Fm-3m Co2MnSi(110) on Fd-3m La2Hf2O7(110) by r2SCAN+rVV10 → closest atomic contact across the interface 1.84 Å, interfacial dipole 1.35 eV
SrGaH5 (100) [Pnma], 3 H termination above Ga, 2 H, Sr, Sr, 2 H, Ga, H, 2 H and 3 H, from the bulk band edges by r²SCAN → surface EA 2.19 eV
cooperite (PtS), interstitial Cu, growth conditions giving the lowest defect formation energy by r2SCAN with HSE06 band edges → E_f(q = +1, EF = E_VBM) 0.40 eV, E_f(q = 0, EF = E_VBM) 2.03 eV
Ta4GeC2 [Cmcm] by r²SCAN → Ta 5d contribution to N(EF) in states per eV per Ta atom 0.50, Ge 4s contribution to N(EF) in states per eV per Ge atom 0.011, Ge 4p contribution to N(EF) in states per eV per Ge atom 0.11, C 2p contribution to N(EF) in states per eV per C atom 0.085
AgHg2AsO4 [Pbam] by r²SCAN → formation energy per atom -0.83 eV per atom
periclase (MgO), (100) surface, MgO termination above MgO by r²SCAN → Mg surface-atom displacement along the outward normal, referenced to the slab center -0.02 Å, O surface-atom displacement along the outward normal, referenced to the slab center 0.02 Å
thorium mononitride (100) [Fm-3m]/ScAlN2(010) [Pmc2_1] [wurtzite (10-10)] junction by r2SCAN+rVV10 → closest atomic contact across the interface 2.26 Å, interfacial dipole 0.58 eV
Ga3Al3B2As8 [R3m] by PBEsol → formation energy per atom -0.14 eV per atom
Ca4VF10 [C2/m] by r2SCAN+U → antiferromagnetic transition temperature 4.9 K, T_ord (mean field) 11 K, TCW 1.2 K, spin-wave bandwidth 2.9 meV, maximum magnon propagation speed 0.57 km/s
NiPd5Ag2 [P2/m], in the unit cell of Pd5PtAg2 by HSE06 → average DOS within approximately ±0.2 eV of the Fermi level 0.376 states/eV per atom, spin polarisation near the Fermi level -38.55 %, highest spin moment of any atom 1.583 Bohr magnetons
BaZrF6 [P21/c], at 300 K by r²SCAN → 50% thermal conductivity accumulation frequency 43 cm⁻¹, 90% thermal conductivity accumulation frequency 302 cm⁻¹
C18H10Cl8CuF4N2S2 [P-1], (10-1) surface, ending in H over Cl, from the bulk band edges by HSE06 → surface ionization energy 6.49 eV
Gd2Cr2C3 [C2/m] by r²SCAN → 5d orbital population per Gd atom (occupied states) 2.0, 4f orbital population per Gd atom (occupied states) 7.0, Gd 4f-band center vs. EF (occupied states) -4.92 eV, 3d orbital population per Cr atom (occupied states) 5.0, Cr 3d-band center vs. EF (occupied states) -2.73 eV, 2p orbital population per C atom (occupied states) 3.2
NiFeO3 [R3] by r2SCAN+U → hull distance 93 meV atom⁻¹, ρ_calc 5.57 g/cc
PbSnSSe [P2/m], -1.5% uniaxial deformation along [100], cell otherwise fixed by GAM → lowest zone-center optical phonon frequency (negative if imaginary) -99.05 cm⁻¹
RhPd2Pt2 [R-3m] by r²SCAN → principal component of the electric field gradient at the rhodium site 1.36 ×10²¹ V/m², asymmetry parameter η of the Rh EFG tensor 0.00, principal component of the electric field gradient at the palladium site -1.32 ×10²¹ V/m², asymmetry parameter η of the Pd EFG tensor 0.00, Pd quadrupolar coupling magnitude 21.0 MHz, Pd NQR frequency ν_NQR (highest line) 6.30 MHz
Rb2PbHg2Se4 [C2/m] by r2SCAN+rVV10 → minimum mercury–selenium bond distance d_min 2.58 Å, minimum lead–selenium bond distance d_min 3.09 Å, minimum rubidium–selenium bond distance d_min 3.53 Å
Zr3Pd2CuAl3 [P-62m] by r²SCAN (remark: metallic, and in good metals electrons carry most of the heat) → K/G 2.94, longitudinal wave velocity 5.52 km/s, shear sound velocity 2.67 km/s, Debye velocity 3.00 km/s, Debye temp. 345 K, κL,min 0.90 W m-1 K-1
ScZrCoNi [F-43m] by r2SCAN with spin–orbit coupling → orbital moment of Co for a-axis magnetisation 0.047 Bohr magnetons
amorphous Ga0.6Ta0.4O1.9 on 4H-SiC by dielectric-dependent PBE0 (remark: a learned potential made the glass) → theoretical Eg,ins 5.891 eV
SmCo4B4 [P4_2/n] by r²SCAN → intraband plasma frequency 1.43 eV, root-mean-square Fermi velocity 1.44 ×10⁵ m/s, ρ0λ product 38.1 ×10⁻¹⁶ Ω m², ωp,min 1.13 eV, highest plasma frequency ωp in any direction 1.90 eV, product of resistivity and electron mean free path along the most favourable axis 25.6 ×10⁻¹⁶ Ω m²
Pd4PtAu [P4/mmm] by r²SCAN → average Pd Bader charge 0.05 e, average Pt Bader charge -0.12 e, average Au Bader charge -0.08 e
NdSe2 [P21/c] by r2SCAN+rVV10 → elastic constant C46 1.0 GPa
UO3 [Pm-3m] by r²SCAN → elastic constant C11 412 GPa, elastic constant C12 36.6 GPa, elastic constant C44 26.7 GPa